Simulation summary

Calculations on the (1 0 1) face of CoCu₂Ba₂O₂S₂ (space group I4/mmm) (terminated by a half-occupied layer of O over Ba) with DFT-r2SCAN yield a shift of the outer O atoms toward the vacuum, relative to the slab midplane of -0.24 Å. Calculations on the (0 1 1) face of BaTeS₃ (space group Pnma) (terminated by S over Ba) with r2SCAN+rVV10 yield a shift of the outer S atoms toward the vacuum, relative to the slab midplane of 0.08 Å. With r2SCAN+rVV10, we obtain for the (0 1 0) face of As₂Te₃O₁₁ (space group P1̄) (terminated by O over Te, a half-occupied layer of O and As) a shift of the outer O atoms toward the vacuum, relative to the slab midplane of -0.15 Å. Calculations on the (010) surface of YMnAlO5 (space group Pbam) (ending in half a plane of Y over half a plane of O, half a plane of O, half a plane of Y and Al) with r2SCAN+U yield a shift of the outer Y atoms toward the vacuum, relative to the slab midplane of -0.23 Å.